First-principles data

## PbSn [I-4m2]
PET-MAD-S 1.6 (machine-learned potential) results
volume of the unit cell (4 atoms): 121.0 Å³

## AcTe [No. 221]
DFT (PBE) results
volume of the unit cell: 67.42 Å³
number of formula units Z: 1

## ordered Mg0.5Zn0.5O [No. 166]
r2SCAN meta-GGA results
volume of the unit cell (hexagonal axes, 12 atoms): 114.1 Å³

## Cd2Zn3Se4Te [No. 44]
revPBE results
volume of the unit cell (20 atoms): 575.5 Å³

## Al2SeS [P2/m]
PET-MAD-S 1.6 (machine-learned potential) results
volume of the unit cell: 197.0 Å³
number of formula units Z: 2
volume per atom: 24.63 Å³

## Ag3NbS4 [No. 215]
DFT (PBEsol) results
volume of the unit cell: 208.6 Å³
number of atoms in the cell: 8

## LaCuGe3 [No. 107]
HSE06 hybrid DFT results
volume of the unit cell: 197.8 Å³
number of formula units Z: 2

## DyReB4 [Pbam]
r2SCAN meta-GGA results
volume of the unit cell (24 atoms): 247.4 Å³

## PtI3 (platinum triiodide) [No. 150]
PET-OMAD-S (machine-learned potential) results
volume of the unit cell (Z = 3): 401.2 Å³

## In3AlO6 [R-3]
r2SCAN meta-GGA results
volume of the unit cell (hexagonal axes): 708.6 Å³
number of formula units Z: 6

## InZn2 [No. 12]
vdW-DF-cx results
volume of the unit cell (6 atoms): 109.2 Å³

## Ru4Co4NiRh3 [No. 42]
DFT (PBEsol) results
volume of the unit cell (Z = 4): 588.7 Å³
volume per atom: 12.26 Å³